Simulation summary

At the r²SCAN level, Ni2CuZn3 (space group P4/mmm, tetragonal) shows a field gradient Vzz (Ni) of 1.75 ×10²¹ V/m², a field gradient's asymmetry (Ni) of 0.00, a quadrupole coupling size (Ni) of 6.86 MHz, a highest NQR line (Ni) of 3.43 MHz, a field gradient Vzz (Cu) of 1.63 ×10²¹ V/m² and a field gradient's asymmetry (Cu) of 0.00. According to r2SCAN+U+rVV10, Rb3Mn2Cl8 (space group C2/m, monoclinic) has an energy of formation of -1.78 eV per atom. At the PBEsol level, K2NaOBr (space group P4/mmm, tetragonal) shows a lowest optical phonon at the zone centre (negative if imaginary) of 36.51 cm⁻¹. At the r²SCAN level, NaSm2CuS4 (space group Cmcm, orthorhombic) (remark: 4f levels left out) shows an energy above hull of 19 meV/atom and a density of 4.70 g/cm³. At the r2SCAN+rVV10 shifted to the HSE06 gap level, SbSF (space group Pnma) shows a refractive index at 589 nm (along a) of 2.84, a refractive index at 589 nm (along b) of 2.88 and a refractive index at 589 nm (along c) of 3.06. According to HSE06, U2Ta6O19 (space group Cmcm) has a sizes of the largest moments within atomic spheres (U) of 1.68 μB. At the HSE06 level, SrY2Se3 (space group P-3m1, trigonal) shows a calculated band gap of 0.00 eV. According to r²SCAN, Sr3Zn2Al7 (space group R-3m, rhombohedral) has an elastic constant (C11) of 112 GPa, an elastic constant (C12) of 24.8 GPa, an elastic constant (C13) of 34.8 GPa, an elastic constant (C33) of 114 GPa, an elastic constant (C44) of 50.4 GPa and an elastic constant (C14) of -3.0 GPa.